Computed values

formula; space group; theory; result
Ca6S5; C2/m; SOGGA; unit cell volume (Z = 2) 529.5 Å³
rhombohedral Li5NaO6; R32; r2SCAN meta-GGA; "unit cell volume (hexagonal axes) 325.3 Å³; number of atoms in the cell 36"
hexagonal Cr3RbSe3; P6_3/m; r2SCAN meta-GGA; "unit cell volume 341.2 Å³; number of atoms in the cell 14"
CuIrS2; P2/m; MACE-MPA-0 (machine-learned potential); "unit cell volume 137.2 Å³; number of atoms in the cell 8"
monoclinic NbO5Ta; Pm; PET-OMat-S (machine-learned potential); "unit cell volume 99.98 Å³; number of atoms in the cell 7"
orthorhombic B3Cr2; Cmcm; r2SCAN meta-GGA; unit cell volume (Z = 4) 159.2 Å³
tetragonal B2C2La; P4/mbm; DFT (PBEsol); "unit cell volume (Z = 2) 113.3 Å³; volume per atom 11.33 Å³"
monoclinic La2O6SbTl; P2_1/c; r2SCAN meta-GGA; "unit cell volume 329.4 Å³; number of atoms in the cell 20; volume per atom 16.47 Å³"
tetragonal Mo2W; I4/mmm; DFT (PBE); "unit cell volume 95.21 Å³; number of formula units Z 2; volume per atom 15.87 Å³"
matlockite-type BrFSr; -; vdW-DF-C09; unit cell volume (6 atoms) 125.2 Å³
tetragonal CaCu2Sn; P4/mmm; DFT-LDA; "unit cell volume 71.19 Å³; number of atoms in the cell 4"
Sc6RhIn2; P-62m; r2SCAN meta-GGA; unit cell volume (Z = 1) 203.6 Å³